Calculated properties

r2SCAN meta-GGA run on V2NiSi [P4/mmm] finished: unit-cell volume (Z = 1) = 48.07 Å³
r2SCAN+SOC run on W2MoAl [Ama2] finished: unit-cell volume = 244.6 Å³, number of formula units Z = 4, volume per atom = 15.29 Å³
PET-OMAD-S (machine-learned potential) run on W2Ir4CuNi [P4/nmm] finished: unit-cell volume = 218.6 Å³, number of formula units Z = 2, volume per atom = 13.67 Å³
DFT (PBEsol) run on orthorhombic Hg2MgS3 [Cmc21] finished: unit-cell volume (Z = 4) = 584.4 Å³, volume per atom = 24.35 Å³
DFT (PBEsol) run on hcp hafnium [P63/mmc] finished: unit-cell volume (2 atoms) = 43.19 Å³
DFT-LDA run on Bi2O2Se [I4/mmm] finished: unit-cell volume (Z = 2) = 176.9 Å³
r2SCAN meta-GGA run on Fe6CoNi5Pt2 [Amm2] finished: unit-cell volume (Z = 2) = 335.6 Å³, volume per atom = 11.99 Å³
MACE-MPA-0 (machine-learned potential) run on trigonal Cr3Ti3CN5 [P3m1] finished: unit-cell volume (Z = 1) = 110.4 Å³